Computed values

[HSE12] Pb₂Mo₆Nb₆SiGe in R3: volume = 16.6 Å³ per atom
[r2SCAN+rVV10] C12H10CoN8 in P-1: hole mass (along a) = 4.1 m_e
[r2SCAN+rVV10] monolayer SnSe on PdTe2: unrelaxed work of separation = 0.417 J/m², spacing = 3.14 Å, work function of the contact = 4.81 eV, change of vacuum level on adding the sheet = -0.354 eV
[r²SCAN] CdCaBaO₃ in Cmcm: lowest optical phonon at the zone centre (negative if imaginary) = -62.94 cm⁻¹, mean electronic relative permittivity = 4.018, long-wavelength refractive index (mean over directions) = 2.005
[r²SCAN] C15 Cr₂Nb, evaluated at temperature T = 300 K: cubic forces at classical thermal displacements percent of harmonic = 9, four phonon percent of heat carrying phonons scattering = 4, tunnelling percent of conductivity = 1
[GGA-PBEsol] Ti₃Zr₃CN₂ in P3̄1m, 2:2 superlattice: density = 5.904 g/cm³, mean distance to the nearest neighbour = 2.147 Å, lattice constant a = 5.418 Å, lattice constant c = 10.12 Å, mean distance from Zr to its 3 nearest neighbours = 2.260 Å, mean distance from Ti to its 3 nearest neighbours = 2.097 Å
[r²SCAN] In₄PdZr₃ in P4/mmm: field gradient Vzz (Pd) = 2.41 ×10²¹ V/m², field gradient's asymmetry (Pd) = 0.00, quadrupole coupling size (Pd) = 38.5 MHz, highest NQR line (Pd) = 11.6 MHz
[r²SCAN] Mg₂₃Ce₆P in Fm3̄m: unscreened plasma energy of free electrons = 2.02 eV, lowest plasmon = 11.06 eV, plasmonic quality −ε1/ε2 at 633 nm = 0.50, sunlight absorbed by an opaque piece = 34 %, daylight through a 10 nm film = 27 %, mean interband ε2 from 800 to 2500 nm = 55
[GGA-PBEsol] SrLa2ZrO6 in R3: hole mass (harmonic mean over directions) = 2.086 m_e, shear modulus (Hill average) = 47.33 GPa, Young's modulus (Hill average) = 124.2 GPa, elastic constant C11 = 222.8 GPa, elastic constant C12 = 121.0 GPa
[r²SCAN] Ti₆CSb₂ in P6̄2m (remark: doubtful): resistivity from phonons at 300 K (in the basal plane) = 292.5 μΩ cm, resistivity from phonons at 300 K (along c) = 118.5 μΩ cm, electron-phonon coupling constant λ = 0.711, electrons' mean free path at 300 K = 1.620 nm
[r2SCAN+U] MoSn₃F₉ in Cc: electron mass (along b) = 0.64 m_e, electron mass (at 3° from c) = 2.8 m_e, electron mass (at 3° from the normal to the bc plane) = 25 m_e
[GGA-PBEsol] Ti₆Sc₁₃CsSe₁₀S₂₂ in P2/m: volume = 24.8 Å³ per atom